Simulation summary

rhombohedral AuRb3S2 (R-3c, no. 167) by r2SCAN+rVV10 -> unit cell volume (hexagonal axes) 1249 Å³, number of formula units Z 6
CuAu (P6/mmm) by HSE06 -> cell volume (6 atoms) 101.0 Å³
trigonal AuCuNiSn2 (P3m1, no. 156) by PBEsol -> volume of the conventional unit cell 86.82 Å³, number of formula units Z 1
L11 NiCu (R-3m) by r2SCAN+rVV10 -> volume of the unit cell (hexagonal axes) 64.32 Å³, number of formula units Z 3